Calculated properties

crystal	space group	functional	frequency of the lowest-lying optic mode at the Brillouin-zone centre (r²SCAN, imaginary taken as negative) [cm-1]	ω_max(Γ) (r2SCAN, no LO-TO splitting) [cm-1]	DFT (r2SCAN) frequency of the lowest-lying period-doubling lattice mode (imaginary taken as negative) [cm-1]	max. imag. phonon freq. (r2SCAN, listed as negative, 0 if none) [cm-1]	maximum phonon energy ħω_max (r²SCAN) [cm-1]	first moment of the normalized r2SCAN phonon density of states [cm-1]
NbO6ScSr2	P21/c, no. 14	r2SCAN, harmonic	81	813	67	0	813	314
Cd2O8Ti3	C2/m, no. 12	r2SCAN, harmonic	72	701	48	0	734	351